crystal  space group  case  functional  remark  surface energy [J/m2]
Mg3ZnIn  C2/m  (001) surface, slab thickness = 9.3 Å  SCAN+rVV10  doubtful: it includes the strain energy of another functional's geometry  0.70
scandium aluminate perovskite  -  (001) surface, terminated by 2 O over O  DFT-r2SCAN  -  1.93
CoNiCuAl  F-43m  (110) surface, 7.9 Å film  EAM (force field)  -  1.41
ZrTi3  Pmmn  (012) surface  DFT-r2SCAN  -  1.99
indium(III) selenide (In2Se3)  P-3m1  (0001) surface  r2SCAN+rVV10  -  0.13
RbYO2  R-3m  (10-14) surface  r2SCAN+rVV10  -  0.74
VPt2Pd6  Fmmm  (100) surface, slab thickness = 7.7 Å  PET-OMat-S (machine-learned potential)  -  1.74
arsenopyrite-type RuSbTe  P21/c  (100) surface, terminated by Te over Ru  DFT-r2SCAN  -  0.94